1. SrIr2Al2 (P4/nmm): r2SCAN resistivity times mean free path along worst axis 44.4 ×10⁻¹⁶ Ω m²
2. PuRh3 (111) (Pm-3m), slab thickness = 6.8 Å: SOGGA density of states within about 0.2 eV of the Fermi level 4.332 states/eV per atom
3. SrCoSeO6 (C2): r2SCAN+U gap slope with pressure -8.6 meV/GPa, calculated gap slope with log volume 0.98 eV, calculated least direct gap slope with log volume 0.98 eV, log moment slope with log volume 0.73, hydrostatic bulk modulus 114 GPa
4. C7H14Cl2N4O2Zn (P-1): HSE06 calculated least direct gap 5.79 eV, calculated band gap with spin-orbit coupling 5.76 eV